Sr2SnO4 [Cmce], Ta substituting for Sr, 1 in 8
functional: DFT-HSE06
substitution energy: 2.88 eV